Simulation summary

When Rb3Tl2NpSe6 (C2/m) is calculated with r²SCAN+rVV10, the electronic density of states N(EF) with SO coupling is 0.42 per eV per atom.
When NaScSe2 (P3m1, No. 156) (cell parameters taken from CuScSe2) is calculated with GGA-PBEsol, the elastic stiffness coefficient c44 is -84.53 GPa.
We ran SOGGA on ordered Cd0.25Hg0.25Zn0.5S (P-42m, No. 111) and found that its softest optical mode frequency at q = 0 (negative if unstable) is 40.07 cm⁻¹.
We ran r²SCAN on Ag2HgF5 (C2/c, No. 15) and found that its volume per atom is 15.1 Å^3/atom.
We ran r²SCAN on SrCaZnN2 (I4mm, No. 107) and found that its rms vibrational amplitude of strontium along a single axis at T = 0 K is 0.039 Å, its rms vibrational amplitude of calcium along a single axis at T = 0 K is 0.051 Å, its rms vibrational amplitude of zinc along a single axis at T = 0 K is 0.044 Å and its rms vibrational amplitude of nitrogen along a single axis at T = 0 K is 0.063 Å.
When caesium lead chloride (CsPbCl3) (I4/mcm, No. 140) (cell parameters taken from CsPbBr3) is calculated with DD-r²SCANH, the calculated energy gap is 4.41 eV.
We ran r²SCAN on KNa4Ag3F12 (Im-3, No. 204) and found that its formation energy from the elements is -2.17 eV atom⁻¹.
When the Tc3Zr–a-HfSiO4 interface is calculated with r²SCAN (remark: a learned potential made the glass), the Φm of the separated electrode is 3.632 eV and the rigid work of separation is 1.934 J/m^2.